Y4Sc2AlInN8 (Pm) by PBE => unit cell volume 207.2 Å³, number of formula units Z 1
Ag2NbO3 (R-3) by r²SCAN => cell volume (hexagonal axes) 1054 Å³, number of atoms in the cell 72, volume per atom 14.64 Å³